First-principles data

| crystal | space group | method | result |
|---|---|---|---|
| Pt8NiAg | P2/m | optPBE-vdW | unit-cell volume 156.3 Å³; number of atoms in the cell 10 |
| rutile GeO2 | P42/mnm | BLYP | unit cell volume (6 atoms) 60.62 Å³; volume per atom 10.10 Å³ |
| CsAgPdBr6 | F-43m | r2SCAN+rVV10 | unit-cell volume (Z = 4) 1148 Å³; volume per atom 31.88 Å³ |
| CuSe | P6_3mc | DFT-r2SCAN | unit cell volume (4 atoms) 80.40 Å³ |
| Zr2NiSi | P2_1/m | DFT-PBEsol | unit-cell volume (Z = 2) 136.3 Å³ |
| CuInSSe | I2_12_12_1 | DFT (LDA) | volume of the unit cell 348.1 Å³; number of formula units Z 4; volume per atom 21.76 Å³ |
| Sc3ON2 | Immm | DFT-r2SCAN | unit cell volume 134.5 Å³; number of atoms in the cell 12; volume per atom 11.21 Å³ |
| Zr2V2Ru | I4/mmm | DFT-r2SCAN | cell volume (10 atoms) 172.6 Å³ |